First-principles data

According to r²SCAN+rVV10 with independent particles and HSE06's gap, at 589 nm, KAg$_{2}$BS$_{3}$ [P2/c] (gap: HSE06, wavelength: 589, thickness: 500) has a n at 589 nm (for ħω < direct E$_{g}$) of 2.45 and a birefringence at 589 nm (if below the direct band gap) of 0.203.